1. Br2CdClTl [P4/mmm, tetragonal]: r²SCAN+rVV10 conduction-band density-of-states effective mass 0.23 mₑ, effective density of states in the conduction band at room temperature 2.8e+18 cm^-3, splitting between the lowest and second-lowest conduction bands 3.91 eV, effective mass (holes) 0.72 mₑ, DOS effective mass m*_DOS (holes) 2.0 mₑ, valence-band effective DOS at room temperature 6.9e+19 cm^-3
2. BaInSb [P3m1, trigonal]: r²SCAN+rVV10 conduction-band density-of-states effective mass 1.7 mₑ, effective density of states in the conduction band at room temperature 5.4e+19 cm^-3, splitting between the lowest and second-lowest conduction bands 0.71 eV, effective mass (holes) 0.27 mₑ, DOS effective mass m*_DOS (holes) 1.3 mₑ, valence-band effective DOS at room temperature 3.7e+19 cm^-3
3. H6Mg2Sr [P4/mmm, tetragonal]: r²SCAN conduction-band density-of-states effective mass 0.79 mₑ, effective density of states in the conduction band at room temperature 1.8e+19 cm^-3, splitting between the lowest and second-lowest conduction bands 1.84 eV, effective mass (holes) 0.68 mₑ, DOS effective mass m*_DOS (holes) 1.1 mₑ, valence-band effective DOS at room temperature 3e+19 cm^-3
4. Ba2Te3O8 [C2/c]: r²SCAN+rVV10 conduction-band density-of-states effective mass 4.8 mₑ, effective density of states in the conduction band at room temperature 2.7e+20 cm^-3, splitting between the lowest and second-lowest conduction bands 0.00 eV, effective mass (holes) 15 mₑ, DOS effective mass m*_DOS (holes) 16 mₑ, valence-band effective DOS at room temperature 1.6e+21 cm^-3
5. Bi2CaMn2 [P-3m1, trigonal]: r²SCAN+rVV10 conduction-band density-of-states effective mass 3.0 mₑ, effective density of states in the conduction band at room temperature 1.3e+20 cm^-3, energy distance to the next-lowest conduction band with the same spin orientation 0.54 eV, effective mass (holes) 0.39 mₑ, DOS effective mass m*_DOS (holes) 0.74 mₑ, valence-band effective DOS at room temperature 1.6e+19 cm^-3
6. Sc2GeO5 [C2/c]: r²SCAN conduction-band density-of-states effective mass 1.2 mₑ, effective density of states in the conduction band at room temperature 3.4e+19 cm^-3, splitting between the lowest and second-lowest conduction bands 0.19 eV, effective mass (holes) 3.0 mₑ, DOS effective mass m*_DOS (holes) 4.8 mₑ, valence-band effective DOS at room temperature 2.7e+20 cm^-3
7. La5C2I9 [P-1]: r²SCAN+rVV10 conduction-band density-of-states effective mass 3.0 mₑ, effective density of states in the conduction band at room temperature 1.3e+20 cm^-3, splitting between the lowest and second-lowest conduction bands 0.01 eV, effective mass (holes) 3.6 mₑ, DOS effective mass m*_DOS (holes) 5.4 mₑ, valence-band effective DOS at room temperature 3.2e+20 cm^-3
8. Na2CaOsO6 [P21/c]: r²SCAN conduction-band density-of-states effective mass 1.0 mₑ, effective density of states in the conduction band at room temperature 2.6e+19 cm^-3, splitting between the lowest and second-lowest conduction bands 0.00 eV, effective mass (holes) 12 mₑ, DOS effective mass m*_DOS (holes) 19 mₑ, valence-band effective DOS at room temperature 2.1e+21 cm^-3
9. Tl3CuF6 [R-3m]: r²SCAN conduction-band density-of-states effective mass 22 mₑ, effective density of states in the conduction band at room temperature 2.6e+21 cm^-3, energy distance to the next-lowest conduction band with the same spin orientation 0.00 eV, effective mass (holes) 0.67 mₑ, DOS effective mass m*_DOS (holes) 1.8 mₑ, valence-band effective DOS at room temperature 5.8e+19 cm^-3
10. F4RbY [Cmcm, orthorhombic]: r²SCAN conduction-band density-of-states effective mass 0.59 mₑ, effective density of states in the conduction band at room temperature 1.2e+19 cm^-3, splitting between the lowest and second-lowest conduction bands 1.03 eV, effective mass (holes) 18 mₑ, DOS effective mass m*_DOS (holes) 13 mₑ, valence-band effective DOS at room temperature 1.2e+21 cm^-3
11. Ag2BaCl6Rb2 [C2/m, monoclinic]: r²SCAN+rVV10 conduction-band density-of-states effective mass 0.50 mₑ, effective density of states in the conduction band at room temperature 8.7e+18 cm^-3, splitting between the lowest and second-lowest conduction bands 1.58 eV, effective mass (holes) 3.1 mₑ, DOS effective mass m*_DOS (holes) 3.2 mₑ, valence-band effective DOS at room temperature 1.4e+20 cm^-3
12. CuPt2S4 [P2/m, monoclinic]: r²SCAN conduction-band density-of-states effective mass 0.34 mₑ, effective density of states in the conduction band at room temperature 4.9e+18 cm^-3, splitting between the lowest and second-lowest conduction bands 0.16 eV, effective mass (holes) 0.77 mₑ, DOS effective mass m*_DOS (holes) 0.97 mₑ, valence-band effective DOS at room temperature 2.4e+19 cm^-3